First-principles data

formula, symmetry, case, functional, remark, result
orthorhombic Ca2Al2O5, "Fmmm, no. 69", "Li on the Ca site, optimal growth conditions for forming the defect", r2SCAN with HSE06 band edges, further charges may be stable, defect formation energy of the 0 charge state for EF at the valence band edge 1.66 eV; defect formation energy of the -1 charge state for EF at the valence band edge 2.72 eV
Ta2C (01-11)/Ba5Nb4O15 (0001) interface, -, -, r2SCAN+rVV10, this method failed a lab check: work of separation, work of separation 0.758 J m-2
monoclinic Y6Se5, "C2/m, no. 12", -, r2SCAN+rVV10, -, formation energy per atom -1.8 eV per atom
rhombohedral Zn3Ta2N3, "R-3m, no. 166", -, DFT (r2SCAN), -, width of the hyperbolic energy window 0.00 eV; chroma C* 8; color coordinate L* 70; CIELAB a* -7; CIELAB yellow-blue coordinate b* 3; lowest principal plasma energy 2.72 eV
monoclinic K2Sc2SnS6, "C2/m, no. 12", -, r2SCAN+rVV10, -, mean atomic volume 25 A^3/atom
tetragonal TaMn2Pd9, "P4/mmm, no. 123", -, DFT (r2SCAN), -, density of states at the Fermi energy 0.51 per eV per atom
trigonal NiTi, "P-3, no. 147", +1% axial strain along [0001] at fixed cross-section, DFT (PBEsol), -, "DOS within ~0.4 eV of EF 1.188 states/eV per atom; total energy per atom referenced to zero strain 0.861 meV atom⁻¹; uniaxial stress (+ tensile, − compressive) 2.022 GPa"
rhombohedral CaZrN2, "R-3m, no. 166", at T = 600 K, DFT (r2SCAN), -, median phonon mean free path for heat conduction 6.5 nm; median group velocity of heat-carrying phonons 4.2 km s⁻¹; median phonon lifetime (heat-carrying modes) 1.6 ps
tetragonal HoBi2O4Br, "P4/mmm, no. 123", -, r2SCAN+SOC, -, intrinsic a-axis thermopower at 900 K -640 μV/K; Seebeck coefficient along c at zero doping and T = 900 K -181 μV/K
Sr4Ga2HfWO12, P4/m, (100) surface, DFT (r2SCAN), -, surface energy σ 1.4 J m-2
orthorhombic CsMg2Cd2As3, "Pmmm, no. 47", -, hybrid DFT (HSE06), -, calculated direct band gap 1.344 eV
rhombohedral RbErO2, "R-3m, no. 166", holes in the valence band, hybrid DFT (HSE06), -, maximum S²σ/τ at 300 K 41 ×10¹⁰ W/(m K² s); maximum S²σ/τ at 600 K 62 ×10¹⁰ W/(m K² s); maximum S²σ/τ at 900 K 70 ×10¹⁰ W/(m K² s)
Na4HgAs2, R-3m, -, hybrid DFT (HSE06), -, calculated lowest direct bandgap 1.40 eV; calculated band gap including spin-orbit coupling 1.13 eV; calculated smallest same-k valence-to-conduction gap with SOC 1.32 eV
CdPb5O6, -, isolated sheet, DFT (PBEsol), doubtful, conduction band minimum below the vacuum level 2.2 eV
Cu3Sn, P63/mmc, "Mn substituting for Cu, 8.33% Mn", DFT (PBEsol), -, DOS within ~0.4 eV of EF 0.327 states/eV per atom; degree of spin polarisation around EF -6.61 %; total spin magnetic moment of the cell 3.276 μ_B; maximum local spin moment 3.164 μ_B
triclinic Mo2RuSe4, "P-1, no. 2", "Te on the Se site (site 4 of 4), 1 of 16 replaced", DFT (r2SCAN), -, substitution energy 0.7 eV
monoclinic Ag3P11, "Cm, no. 8", "S on the P site, Wyckoff position 2a (0.81, 0, 0.04)", hybrid DFT (HSE06), further charges may be stable, (+1/−1) transition level above the valence band 1.03 eV; (+1/−1) transition level below the conduction band 0.41 eV
triclinic BaCu3V2O8(OH)2, "P-1, no. 2", -, r2SCAN+U, -, electric field gradient Vzz at Ba -18.7 ×10²¹ V/m²; Ba quadrupolar asymmetry parameter ηQ 0.10; magnitude of the Ba quadrupole coupling constant 107 MHz; highest Ba NQR frequency 53.6 MHz; electric field gradient Vzz at V -1.17 ×10²¹ V/m²; V quadrupolar asymmetry parameter ηQ 0.55
cubic HfCoNiZn, "F-43m, no. 216", -, DFT (r2SCAN), -, number of 3d electrons per zinc atom in filled states 9.9; mean energy of the filled zinc 3d states measured from the Fermi level -7.14 eV
cubic K4SrU3O12, "Im-3m, no. 229", -, r2SCAN+SOC, -, number density of carriers of each sign without doping at 900 K 2.1e+16 per cm³
amorphous 57SiO2·43MgO, -, -, r2SCAN+rVV10, a learned potential made the glass, high-frequency relative permittivity (ε∞) 2.50; static dielectric constant (electronic + ionic) 6.72
tetragonal BaAg2BiAs, "P4/nmm, no. 129", "Sr on the Ba site, 1 of 8 replaced", TM, -, DOS within ~0.4 eV of EF 0.269 states/eV per atom
orthorhombic YCuS2, "Pnma, no. 62", Y on the Cu site, hybrid DFT (HSE06), -, (+2/+1) double donor level above the valence band 1.94 eV; (+2/+1) double donor level below the conduction band 0.72 eV; (+1/0) donor level above the valence band 2.35 eV; (+1/0) donor level below the conduction band 0.32 eV; (0/−1) acceptor level above the valence band 2.47 eV; (0/−1) acceptor level below the conduction band 0.20 eV
orthorhombic Li2S, "Pnma, no. 62", at T = 300 K, DFT (r2SCAN), -, a-axis lattice thermal conductivity 1.9 W/mK; b-axis lattice thermal conductivity 2.0 W/mK; c-axis lattice thermal conductivity 1.8 W/mK
TbFeO3, R3c, -, "r2SCAN+U, with HSE06's ε∞", -, wavenumber of the highest vibrational mode at the Brillouin zone center with TO–LO splitting 670 1/cm
monoclinic HfTiS2Se2, "P2/m, no. 10", -, DFT (LDA), -, DOS within ~0.4 eV of EF 0.228 states/eV per atom
tetragonal FeTi2Si2, "P4/mbm, no. 127", +1.5% (100) biaxial strain, DFT (r2SCAN), doubtful, mean atomic volume 14 A^3/atom
TaN, P-62m, dilute Ti solute on Ta's site, DFT (r2SCAN), -, solution enthalpy at the solid solubility limit -0.22 eV; solute misfit volume -2.3 Å³ per solute atom
tetragonal VPd2Pt, "P4/mmm, no. 123", "-2.4% biaxial strain in (100), no Poisson relaxation", DFT (r2SCAN), -, lowest zone-centre optic mode frequency (negative when imaginary) 130.4 1/cm
orthorhombic Ti2TaGe6, "C222, no. 21", -, DFT (r2SCAN), -, density of states at the Fermi energy 0.31 per eV per atom
tetragonal NbAs, "I41md, no. 109", "+2.4% biaxial strain in (100), no Poisson relaxation", PET-MAD-S 1.6 (machine-learned potential), -, total energy per atom referenced to zero strain 20.50 meV atom⁻¹; mean in-plane normal stress in the tension-positive convention 7.339 GPa
cubic Sr3CdO4, "Pm-3m, no. 221", -, DFT (r2SCAN), -, mean atomic volume 16 A^3/atom